{"compound": "CaGeSe2", "space_group": "Pm, #6", "method": "r²SCAN+rVV10", "lattice thermal conductivity in its best direction at 300 K by the Boltzmann equation in r2SCAN [W/(m K)]": 5.63}
{"compound": "Sr2GeSe2S2", "space_group": "Ama2, #40", "method": "r2SCAN meta-GGA", "lattice thermal conductivity in its best direction at 300 K by the Boltzmann equation in r2SCAN [W/(m K)]": 0.93}
{"compound": "Ca2Ti3O8", "space_group": "C2/m", "method": "r2SCAN meta-GGA", "lattice thermal conductivity in its best direction at 300 K by the Boltzmann equation in r2SCAN [W/(m K)]": 3.33}
{"compound": "ordered ZnTe0.25Se0.75", "space_group": "P-43m, #215", "method": "r²SCAN+rVV10", "lattice thermal conductivity in its best direction at 300 K by the Boltzmann equation in r2SCAN [W/(m K)]": 13.91}
{"compound": "Ga2Cu2SeS3", "space_group": "C2, #5", "method": "r2SCAN meta-GGA", "lattice thermal conductivity in its best direction at 300 K by the Boltzmann equation in r2SCAN [W/(m K)]": 9.80, "rise in the lattice thermal conductivity in r2SCAN at 300 K with one isotope of each element [%]": 0.76}
{"compound": "potassium lutetium magnesium sulfide KLuMg6S8", "space_group": "Fm-3m, #225", "method": "r2SCAN meta-GGA", "lattice thermal conductivity in its best direction at 300 K by the Boltzmann equation in r2SCAN [W/(m K)]": 2.01}